Simulation summary

BaAl4 in #139 was studied in BLYP, where its unit-cell volume (Z = 2) equals 255.6 Å³.
CrMoN2 in #9 was studied in LDA (remark: doubtful), where its unit-cell volume (32 atoms) equals 281.4 Å³.
BaSrCrNbO6 in #216 was studied in MACE-MPA-0 (machine-learned potential) (remark: not the ground state), where its unit-cell volume equals 531.8 Å³ and its number of atoms in the cell equals 40.
Within HISS, Zn2Hg2SSe3 in #8 is found to have a unit-cell volume of 397.2 Å³ and a number of formula units Z of 2.
Within r2SCANh, YGG (Y3Ga5O12) is found to have a unit-cell volume (Z = 8) of 1838 Å³.
Within PBE+U, ZrTaF6 in #225 is found to have a unit-cell volume of 580.1 Å³ and a number of atoms in the cell of 32.
Within rVV10, SiSe2 in #164 is found to have a unit-cell volume of 66.92 Å³, a number of formula units Z of 1 and a volume per atom of 22.31 Å³.
Within PBEsol, CaMgAg2 in #12 is found to have a unit-cell volume (8 atoms) of 176.0 Å³.